Calculated properties

Within r2SCAN, Rb3AuSi4 (Pmmn) is found to have an electron effective mass m* of 0.58 m0.